Ba3CaGe2O6 (P-3m1), p-type carriers / HSE06 + SOC / Seebeck coefficient at 900 K and a carrier concentration of 1e+18 cm⁻³ 650 uV/K / Seebeck coefficient at 900 K and a carrier concentration of 1e+19 cm⁻³ 452 uV/K / Seebeck coefficient at 900 K and a carrier concentration of 1e+20 cm⁻³ 259 uV/K / Seebeck coefficient at 900 K and a carrier concentration of 1e+21 cm⁻³ 100 uV/K
PbFCl-type neodymium oxychloride, p-type carriers / r2SCAN + SOC / Seebeck coefficient at 900 K and a carrier concentration of 1e+18 cm⁻³ 873 uV/K / Seebeck coefficient at 900 K and a carrier concentration of 1e+19 cm⁻³ 675 uV/K / Seebeck coefficient at 900 K and a carrier concentration of 1e+20 cm⁻³ 476 uV/K / Seebeck coefficient at 900 K and a carrier concentration of 1e+21 cm⁻³ 278 uV/K
AgNbS3 (Cmcm), electrons in the conduction band / r2SCAN + SOC (remark: The undoped crystal's own electrons and holes change the coefficient by 10 μV/K or more up to 10²⁰ per cm³ at 300 K, up to 10²⁰ at 600 K and up to 10²⁰ at 900 K, and the second set's often at heavier doping and lower temperature too. Those values, of which some even have their sign reversed, hang on the overlap, and on giving electrons and holes the same relaxation time. r2SCAN can close a real gap. HSE06 gives these bands a gap of 0.29 eV) / Seebeck coefficient at 900 K and a carrier concentration of 1e+18 cm⁻³ 24 uV/K / Seebeck coefficient at 900 K and a carrier concentration of 1e+19 cm⁻³ 18 uV/K / Seebeck coefficient at 900 K and a carrier concentration of 1e+20 cm⁻³ -44 uV/K / Seebeck coefficient at 900 K and a carrier concentration of 1e+21 cm⁻³ -85 uV/K
sodium trichloromercurate (NaHgCl3) (Pnma), p-type carriers / r2SCAN + SOC / Seebeck coefficient at 900 K and a carrier concentration of 1e+18 cm⁻³ 782 uV/K / Seebeck coefficient at 900 K and a carrier concentration of 1e+19 cm⁻³ 583 uV/K / Seebeck coefficient at 900 K and a carrier concentration of 1e+20 cm⁻³ 386 uV/K / Seebeck coefficient at 900 K and a carrier concentration of 1e+21 cm⁻³ 196 uV/K
InSbSe (Pm), p-type carriers / r2SCAN + SOC (remark: The undoped crystal's own electrons and holes change the coefficient by 10 μV/K or more up to 10¹⁸ per cm³ at 900 K, and the second set's often at heavier doping and lower temperature too. Those values hang on the gap, and on giving electrons and holes the same relaxation time. r2SCAN usually makes a gap too narrow. HSE06 gives these bands a gap of 1.30 eV) / Seebeck coefficient at 900 K and a carrier concentration of 1e+18 cm⁻³ 594 uV/K / Seebeck coefficient at 900 K and a carrier concentration of 1e+19 cm⁻³ 421 uV/K / Seebeck coefficient at 900 K and a carrier concentration of 1e+20 cm⁻³ 228 uV/K / Seebeck coefficient at 900 K and a carrier concentration of 1e+21 cm⁻³ 72 uV/K
WMo2Te4Se2 (P3m1), holes / r2SCAN + SOC (remark: The undoped crystal's own electrons and holes change the coefficient by 10 μV/K or more up to 10¹⁹ per cm³ at 600 K and up to 10²⁰ at 900 K, and the second set's often at heavier doping and lower temperature too. Those values, of which some even have their sign reversed, hang on the gap, and on giving electrons and holes the same relaxation time. r2SCAN usually makes a gap too narrow. HSE06 gives these bands a gap of 0.71 eV) / Seebeck coefficient at 900 K and a carrier concentration of 1e+18 cm⁻³ -192 uV/K / Seebeck coefficient at 900 K and a carrier concentration of 1e+20 cm⁻³ 295 uV/K / Seebeck coefficient at 900 K and a carrier concentration of 1e+21 cm⁻³ 161 uV/K
Ca2YNbO6 (P21/c), electrons in the conduction band / r2SCAN + SOC / Seebeck coefficient at 900 K and a carrier concentration of 1e+18 cm⁻³ -778 uV/K / Seebeck coefficient at 900 K and a carrier concentration of 1e+19 cm⁻³ -580 uV/K / Seebeck coefficient at 900 K and a carrier concentration of 1e+20 cm⁻³ -384 uV/K / Seebeck coefficient at 900 K and a carrier concentration of 1e+21 cm⁻³ -197 uV/K
RbBS2 (R-3c), p-type carriers / HSE06 + SOC / Seebeck coefficient at 900 K and a carrier concentration of 1e+18 cm⁻³ 716 uV/K / Seebeck coefficient at 900 K and a carrier concentration of 1e+19 cm⁻³ 518 uV/K / Seebeck coefficient at 900 K and a carrier concentration of 1e+20 cm⁻³ 322 uV/K / Seebeck coefficient at 900 K and a carrier concentration of 1e+21 cm⁻³ 136 uV/K